DFT-r2SCAN gives InZr₅S₈ (C2/m) an In 5s projected DOS at the Fermi level (states/eV per In atom) of 0.030, an In 5p projected DOS at the Fermi level (states/eV per In atom) of 0.38, a Zr 4d projected DOS at the Fermi level (states/eV per Zr atom) of 1.17 and a S 3p projected DOS at the Fermi level (states/eV per S atom) of 0.11.

DFT-HSE06 predicts that Co(SH)S (P21/m) has a calculated minimum direct band gap of 2.11 eV and a calculated Eg^SOC of 1.93 eV.